DFT results

HSE06 gives glassy GeSiSbTe (atomic ratio Ge:Si:Sb:Te = 8:11:25:56) (remark: a learned potential made the glass) a theoretical Eg excluding tail states of 1.369 eV.